Computed values

According to HSE06 hybrid DFT, In2Al5As4Bi3 in R3m, #160 (-1.6% uniaxial strain parallel to [1-100]) has an energy relative to the unstrained cell of 1.594 meV/atom and a uniaxial stress, positive in tension of -1.266 GPa.

At the r2SCAN meta-GGA level, InVTiC in P63mc, #186 shows a shear modulus of 102 GPa, a Young's modulus of 247 GPa, a Poisson ratio of 0.21, a density of 6.63 g/cm³, a hydrostatic bulk modulus of 141 GPa and a universal anisotropy index of 0.08.

According to r²SCAN+rVV10, EuCl2·2H2O in C2/c, #15 has a site moments (Eu) of 6.82 μB.

According to r2SCAN meta-GGA, AlRh2Ca in P4/mmm, #123 has a nearest neighbours (Rh–Al) of 2.60 Å and a nearest neighbours (Ca–Rh) of 2.94 Å.

According to HSE12s, MoWV2Te8 in P3m1, #156 has a calculated gap between filled and empty levels of 0.000 eV and a largest spin moment on one atom of 1.413 μB.

At the r²SCAN+U+rVV10 shifted to the HSE06 gap level, CoLiKCl4 in P21/m, #11 shows a refractive index at long wavelengths of 1.66, an electronic permittivity of 2.75, a refractive index at 589 nm of 1.68, a birefringence at long wavelengths of 0.035, a birefringence at 589 nm of 0.038 and a Abbe number of 42.

According to HSE06 hybrid DFT, TiLaS3 in Pnma, #62 has a sizes of the largest moments within atomic spheres (Ti) of 0.74 μB.

According to r2SCAN meta-GGA, Fe2YSiC in Cmcm, #63 has a formation energy of -0.45 eV/atom.

At the optB86b-vdW level, antifluorite Na2Te shows a formation energy of -0.95 eV/atom. Measurements on it find a formation enthalpy of -343.2 kJ/mol.

At the r2SCAN meta-GGA level, Fe4NbMg in F-43m, #216 shows a mean Bader basin volume (Mg) of 5.3 Å³, a mean Bader basin volume (Nb) of 16.7 Å³ and a mean Bader basin volume (Fe) of 14.7 Å³.

According to r²SCAN with HSE06 band edges, O_i in α-PbO2-type GeO2 (growth conditions most conducive to defect formation) (remark: further charges may be stable) has a formation energy with Fermi level in mid gap of 5.56 eV.

At the r²SCAN+rVV10 level, Nb(110)/hexagonal CdSe(10-10) (remark: this method failed a lab check: work of separation) shows a work of separation of 1.93 J/m².

According to r2SCAN meta-GGA, Ag5Zn4 in I4/mmm has a unscreened plasma energy of free electrons of 8.37 eV, a least unscreened plasma energy over polarisations of 8.08 eV, a plasmonic quality −ε1/ε2 at 633 nm of 2.1, a sunlight absorbed by an opaque piece of 16 %, a daylight through a 10 nm film of 37 % and a width of hyperbolic range of 0.00 eV.

According to r²SCAN+rVV10, C16H26Cl2CoN2O2 in P-1, #2 has a site moments (Co) of 2.54 μB and a site moments (Cl) of 0.04 μB.

According to HLE16, ZrKSe2F(010) in P21/m, #11 (3.8 Å thin film) has a surface electron affinity of 4.95 eV.

At the HSE06 hybrid DFT level, MgCdTe2 in R3m shows an electronic permittivity of 5.91, a refractive index of 2.43, a birefringence of 0.016, a reflectance below the gap of 0.174 and an electronic polarisability of 20.1 Å³ per formula unit.